Simulation summary

| formula | space group | case | functional | result |
|---|---|---|---|---|
| HfZrO4 | Pc | La on Zr's site next to N on O's site, an ordered alloy | HSE06 | magnetic moment (q = +2) 0 μ_B; magnetic moment (q = +1) 1 μ_B; magnetic moment (q = 0) 0 μ_B; magnetic moment (q = -2) 0 μ_B |
| zincblende InP | - | Mg-Se pair (Mg_{In}–Se_{P}) | HSE06 | magnetic moment (q = 0) 0 μ_B |